Calculated properties

monoclinic Ca2Ir2ZnAl3 (space group Cm) by r2SCAN meta-GGA → average QTAIM charge of Ca 1.39 e, average QTAIM charge of Ir -3.48 e, average QTAIM charge of Zn -0.09 e, average QTAIM charge of Al 1.42 e